First-principles data

| Compound | Space group | Functional | Refractive index at long wavelengths | Electronic permittivity | Refractive index at 589 nm | Birefringence at long wavelengths | Birefringence at 589 nm | Onset of direct absorption at 1 per μm [eV] |
|---|---|---|---|---|---|---|---|---|
| cesium calcium protactinium sulfide Cs2CaPaS4 | P2/m | r2SCAN+rVV10 shifted to the HSE06 gap | 2.08 | 4.32 | 2.19 | 0.071 | 0.052 | 2.19 |
| potassium magnesium bismuth antimonide K2Mg2BiSb | P4mm | r2SCAN+rVV10 shifted to the HSE06 gap | 2.82 | 7.97 | 3.41 | 0.099 | 0.042 | 1.59 |
| BaSiF | R-3m | r2SCAN shifted to the HSE06 gap | 3.04 | 9.24 | 3.52 | 0.583 | 0.226 | 1.19 |
| Ba3GeSe4 | Pmn21 | r2SCAN+rVV10 shifted to the HSE06 gap | 2.39 | 5.70 | 2.59 | 0.105 | 0.158 | 2.71 |
| rubidium yttrium bismuth sulfide Rb2YBiS4 | P2/m | r2SCAN shifted to the HSE06 gap with spin–orbit coupling | 2.47 | 6.12 | 2.75 | 0.210 | 0.322 | 2.44 |
| rubidium potassium sodium arsenide RbKNaAs | P-3m1 | r2SCAN+rVV10 shifted to the HSE06 gap | 2.56 | 6.54 | 3.25 | 0.057 | 0.172 | 0.97 |
| NpCsTe2Cl | P21/m | r2SCAN+rVV10 shifted to the HSE06 gap | 2.48 | 6.17 | 2.60 | 0.526 | 0.695 | 1.47 |
| In2SiS3 | P-1 | r2SCAN+rVV10 shifted to the HSE06 gap | 2.94 | 8.64 | 3.40 | 0.436 | 0.837 | 1.55 |